DFT results

Within SevenNet-l3i5 (machine-learned potential), NaAgH2O2 (space group Pm) is found to have a cell volume V (6 atoms) of 69.34 Å³.
Within r2SCAN+U+rVV10, NiGeO2 (space group P1) is found to have a volume of the unit cell of 93.36 Å³, a number of atoms in the cell of 8 and a volume per atom of 11.67 Å³.
Hf3LuC4 (space group Cmmm) was studied in DFT (r2SCAN), where its volume of the conventional unit cell (Z = 2) equals 206.2 Å³.
GeSiN2O (space group Cm) was studied in MACE-MPA-0+D3(BJ) (machine-learned potential), where its cell volume (Z = 4) equals 256.8 Å³.
Within DFT (r2SCAN), K4SbNbO6 (space group P3) is found to have a unit-cell volume of 207.7 Å³ and a number of formula units Z of 1.
NbTiBa2O6 (space group Fm-3m) was studied in MACE-MPA-0 (machine-learned potential), where its unit cell volume (Z = 4) equals 551.8 Å³.
Ir3ThSi2 (space group P6/mmm) was studied in DFT (r2SCAN), where its volume of the unit cell (6 atoms) equals 99.72 Å³.
SrLuGe4N7 (space group P63mc) was studied in DFT (r2SCAN), where its unit cell volume equals 339.0 Å³ and its number of atoms in the cell equals 26.
Within DFT-PBE, cubic niobium(III) nitride is found to have a volume of the conventional unit cell of 86.43 Å³ and a number of atoms in the cell of 8.
Li4Na2PSb (space group Pmm2) was studied in PET-MAD-S 1.6 (machine-learned potential), where its conventional cell volume equals 163.3 Å³ and its number of formula units Z equals 1.
AgTlTe (space group P63/mmc) was studied in r2SCAN+rVV10, where its volume of the unit cell equals 175.0 Å³ and its number of atoms in the cell equals 6.
Within HISS, chalcopyrite cadmium germanium diphosphide is found to have a cell volume (16 atoms) of 353.5 Å³.
Within HSEsol, Zr2VMn (space group R-3m) (remark: doubtful: the run may have ended in a false, metastable or unconverged electronic or spin state) is found to have a volume of the conventional unit cell (hexagonal axes) of 204.3 Å³, a number of formula units Z of 3 and a volume per atom of 17.03 Å³.
KGaF4 (potassium tetrafluorogallate) (space group I4/mcm) was studied in DFT-PBE, where its cell volume (Z = 4) equals 383.2 Å³ and its volume per atom equals 15.97 Å³.
Within HSEsol+SOC, Sn2Cu2Ca (space group C2/m) is found to have a unit-cell volume of 206.9 Å³, a number of atoms in the cell of 10 and a volume per atom of 20.69 Å³.
Within BLYP, Sc4C2SbAs (space group P-6m2) is found to have a volume of the unit cell of 143.7 Å³, a number of atoms in the cell of 8 and a volume per atom of 17.97 Å³.